Simulation summary

formula; space group; case; theory; remark; linear specific heat coefficient γ [mJ/(mol K²)]
iron palladium aluminum carbide Fe2PdAlC; P4/mmm; -; PBEsol+DMFT; -; 41.940
intermetallic CoRh6Au; P4/mmm; -; PBEsol+DMFT; not the ground state; 64.856
AlNiP; P-6m2; on the lattice of MgNiP; PBEsol+DMFT; -; 3.288
NbZrCN; P4/mmm; -; PBEsol+DMFT; -; 3.888
γ-trititanium pentoxide (Ti3O5); -; -2.4% strain applied along the [100] axis; PBEsol+DMFT; -; 16.744
intermetallic LaFe2Pb; P63/mmc; -; PBEsol+DMFT; -; 78.32
vanadium diarsenide (VAs2); I4/mmm; -; PBEsol+DMFT; -; 6.054
Cr3Si-type AuV3; -; -; PBEsol+DMFT; -; 36.396
hafnium titanium nitride HfTi2N; Cmmm; -; PBEsol+DMFT; -; 3.976
intermetallic AgNi3Al4; Cmmm; -; PBEsol+DMFT; -; 6.976
intermetallic Sc4PtPd2Zn; R-3m; -; PBEsol+DMFT; -; 15.560
TaVCSe2; P3m1; -; PBEsol+DMFT; -; 2.735